Q: What does r²SCAN give for Hf2IrN2 (hafnium iridium nitride) (I4/mmm, tetragonal)?
A: The volume of the unit cell (10 atoms) is 123.0 Å³.

Task: estimate the r²SCAN result for Nb2SiC (P63/mmc).
Answer: unit cell volume 111.4 Å³ and number of atoms in the cell 8

Q: What does r²SCAN give for Sc3AlN4 (P2/m)?
A: The cell volume V is 171.9 Å³ and the number of atoms in the cell is 16.

Q: What does r2SCAN+rVV10 give for Mo3S5Te (P3m1)?
A: The volume of the unit cell (9 atoms) is 171.4 Å³.

Task: estimate the r2SCAN+rVV10 result for strontium telluride (SrTe) (P4/nmm, tetragonal).
Answer: volume of the conventional unit cell (Z = 2) 135.6 Å³ and volume per atom 33.91 Å³

Task: estimate the SevenNet-l3i5 (machine-learned potential) result for intermetallic ZrTiCu (P4/nmm, tetragonal).
Answer: unit cell volume (6 atoms) 102.6 Å³ and volume per atom 17.10 Å³

Task: estimate the SOGGA result for intermetallic CoPdNi (Imm2, orthorhombic).
Answer: unit cell volume (Z = 2) 70.77 Å³

Q: What does r²SCAN give for Mg3ZrTa2Zn3Sn3 (P-1, triclinic)?
A: The unit-cell volume is 222.1 Å³ and the number of formula units Z is 1.

Task: estimate the r²SCAN result for Na3BN2 (P21/c).
Answer: cell volume V (Z = 4) 326.2 Å³ and volume per atom 13.59 Å³

Q: What does r2SCAN+rVV10 give for rock salt tin arsenide?
A: The cell volume V (Z = 4) is 187.6 Å³.

Task: estimate the PET-MAD-S 1.6 (machine-learned potential) result for NaAgCdSe2 (P3m1).
Answer: volume of the unit cell 120.6 Å³ and number of atoms in the cell 5

Task: estimate the SevenNet-0 (machine-learned potential) result for SbSe2F (P4_2/mmc, tetragonal).
Answer: unit cell volume (8 atoms) 273.7 Å³

Task: estimate the r²SCAN result for Sr3In4Ge4 (strontium indium germanide) (Immm, orthorhombic).
Answer: unit cell volume (22 atoms) 590.9 Å³ and volume per atom 26.86 Å³

Q: What does r²SCAN give for LaRh3SiB (Cmcm, orthorhombic)?
A: The unit cell volume (24 atoms) is 399.6 Å³.

Q: What does r²SCAN give for Cu2InAlO4 (C2/m)?
A: The unit cell volume is 188.5 Å³ and the number of atoms in the cell is 16.

Task: estimate the r²SCAN result for BaPd2Sb2 (barium palladium antimonide) (I4/mmm, tetragonal).
Answer: volume of the conventional unit cell (Z = 2) 250.0 Å³